DFT results

Within r2SCAN, Mg4Rh3Zn in No. 139 is found to have a hull distance of 15 meV/atom, an energy of cohesion of 3.53 eV per atom, a DOS at EF of 0.26 per eV per atom, a γ_band of 4.88 mJ/(mol K²) and a density of 6.48 g cm⁻³.

La2Rh5B4 in No. 69 was studied in r2SCAN, where its hull distance equals 0.0 meV/atom, its energy of cohesion equals 6.20 eV per atom, its DOS at EF equals 0.34 per eV per atom, its γ_band equals 8.8 mJ/(mol K²) and its density equals 8.85 g cm⁻³.

Within r2SCAN+rVV10, Ba2NiP2 in No. 12 is found to have a hull distance of 119 meV/atom, an energy of cohesion of 4.29 eV per atom, a DOS at EF of 0.58 per eV per atom, a γ_band of 6.80 mJ/(mol K²) and a density of 5.27 g cm⁻³.

Within r2SCAN, NdCu9Sn4 in No. 140 (remark: 4f levels left out) is found to have a hull distance of 0.0 meV/atom, a DOS at EF of 0.22 per eV per atom, a γ_band of 7.1 mJ/(mol K²), a density of 8.76 g cm⁻³ and a heat of formation with spin-orbit effects included of -0.160 eV per atom.

Within r2SCAN, CoIr5Ga4 in No. 123 is found to have a hull distance of 26 meV/atom, an energy of cohesion of 5.50 eV per atom, a DOS at EF of 0.28 per eV per atom, a γ_band of 6.7 mJ/(mol K²), a density of 15.78 g cm⁻³ and a heat of formation with spin-orbit effects included of -0.302 eV per atom.

Within r2SCAN, Pd5Se in Cmmm is found to have a hull distance of 98 meV/atom, an energy of cohesion of 3.88 eV per atom, a DOS at EF of 0.75 per eV per atom, a γ_band of 10.68 mJ/(mol K²) and a density of 11.02 g cm⁻³.

Within r2SCAN, Ca5Mg2Zn2Ga in No. 127 is found to have a hull distance of 106 meV/atom, an energy of cohesion of 2.12 eV per atom, a DOS at EF of 0.72 per eV per atom, a γ_band of 17.1 mJ/(mol K²) and a density of 2.63 g cm⁻³.

Within r2SCAN, YPdGe2 in No. 71 is found to have a hull distance of 6 meV/atom, an energy of cohesion of 4.79 eV per atom, a DOS at EF of 0.33 per eV per atom, a γ_band of 3.12 mJ/(mol K²) and a density of 7.33 g cm⁻³.

MnCr2RuO8 in No. 65 was studied in r2SCAN+U, where its hull distance equals 17 meV/atom, its DOS at EF equals 0.33 per eV per atom, its γ_band equals 9.4 mJ/(mol K²) and its density equals 5.49 g cm⁻³.

Within r2SCAN, Mg3RhBi in No. 51 is found to have a hull distance of 107 meV/atom, an energy of cohesion of 2.85 eV per atom, a DOS at EF of 0.26 per eV per atom, a γ_band of 3.05 mJ/(mol K²), a density of 5.90 g cm⁻³ and a heat of formation with spin-orbit effects included of -0.268 eV per atom.

Within r2SCAN, Sr3InGa3 in No. 12 is found to have a hull distance of 46 meV/atom, an energy of cohesion of 2.84 eV per atom, a DOS at EF of 0.55 per eV per atom, a γ_band of 9.03 mJ/(mol K²) and a density of 4.78 g cm⁻³.

Th6PdSb2 in No. 189 was studied in r2SCAN+rVV10, where its hull distance equals 0.0 meV/atom, its energy of cohesion equals 6.02 eV per atom, its DOS at EF equals 0.95 per eV per atom, its γ_band equals 20.16 mJ/(mol K²), its density equals 11.07 g cm⁻³ and its heat of formation with spin-orbit effects included equals -0.677 eV per atom.

Within r2SCAN, YPd4P2 in Pnma is found to have a hull distance of 0.0 meV/atom, an energy of cohesion of 4.82 eV per atom, a DOS at EF of 0.32 per eV per atom, a γ_band of 5.18 mJ/(mol K²) and a density of 8.36 g cm⁻³.

Within r2SCAN+rVV10, Na2CeSnSe4 in No. 10 is found to have a hull distance of 30 meV/atom, an energy of cohesion of 3.97 eV per atom, a DOS at EF of 0.93 per eV per atom, a γ_band of 17.52 mJ/(mol K²), a density of 4.94 g cm⁻³ and a heat of formation with spin-orbit effects included of -1.357 eV per atom.

Within r2SCAN, Hf2FeB2 in No. 127 is found to have a hull distance of 70 meV/atom, an energy of cohesion of 6.60 eV per atom, a DOS at EF of 0.32 per eV per atom, a γ_band of 3.80 mJ/(mol K²), a density of 11.83 g cm⁻³ and a heat of formation with spin-orbit effects included of -0.654 eV per atom.

Sr5Au2N2 in No. 12 was studied in r2SCAN+rVV10, where its hull distance equals 81 meV/atom, its energy of cohesion equals 3.67 eV per atom, its DOS at EF equals 0.30 per eV per atom, its γ_band equals 6.48 mJ/(mol K²), its density equals 5.47 g cm⁻³ and its heat of formation with spin-orbit effects included equals -0.664 eV per atom.

Within r2SCAN+U, Ni2PtNpO8 in No. 65 is found to have a hull distance of 39 meV/atom, a DOS at EF of 0.13 per eV per atom, a γ_band of 3.7 mJ/(mol K²), a density of 8.38 g cm⁻³ and a total DOS at the Fermi energy calculated with SOC of 0.15 per eV per atom.

Sc3Zn8 in No. 71 was studied in r2SCAN, where its hull distance equals 20 meV/atom, its energy of cohesion equals 2.52 eV per atom, its DOS at EF equals 0.48 per eV per atom, its γ_band equals 12.3 mJ/(mol K²) and its density equals 6.00 g cm⁻³.

Within r2SCAN, Zr2TaC2 in No. 15 is found to have a hull distance of 48 meV/atom, an energy of cohesion of 7.73 eV per atom, a DOS at EF of 0.32 per eV per atom, a γ_band of 3.80 mJ/(mol K²), a density of 8.71 g cm⁻³ and a heat of formation with spin-orbit effects included of -0.814 eV per atom.

Within r2SCAN, TaNi3S4 in No. 215 is found to have a hull distance of 104 meV/atom, an energy of cohesion of 4.86 eV per atom, a DOS at EF of 0.32 per eV per atom, a γ_band of 6.08 mJ/(mol K²), a density of 5.27 g cm⁻³ and a heat of formation with spin-orbit effects included of -0.638 eV per atom.

TaV2Pt8 in No. 12 was studied in r2SCAN, where its hull distance equals 36 meV/atom, its energy of cohesion equals 6.31 eV per atom, its DOS at EF equals 0.77 per eV per atom, its γ_band equals 20.0 mJ/(mol K²), its density equals 18.46 g cm⁻³ and its heat of formation with spin-orbit effects included equals -0.586 eV per atom.

BaBi5 in Cmmm was studied in r2SCAN+rVV10, where its hull distance equals 104 meV/atom, its energy of cohesion equals 2.80 eV per atom, its DOS at EF equals 0.54 per eV per atom, its γ_band equals 7.56 mJ/(mol K²), its density equals 9.74 g cm⁻³ and its heat of formation with spin-orbit effects included equals -0.321 eV per atom.

La4CoN in C2/m was studied in r2SCAN+rVV10, where its hull distance equals 93 meV/atom, its energy of cohesion equals 4.92 eV per atom, its DOS at EF equals 0.73 per eV per atom, its γ_band equals 10.32 mJ/(mol K²) and its density equals 6.20 g cm⁻³.

Sc4GaSiO in No. 63 was studied in r2SCAN, where its hull distance equals 80 meV/atom, its energy of cohesion equals 5.16 eV per atom, its DOS at EF equals 0.58 per eV per atom, its γ_band equals 9.52 mJ/(mol K²) and its density equals 3.84 g cm⁻³.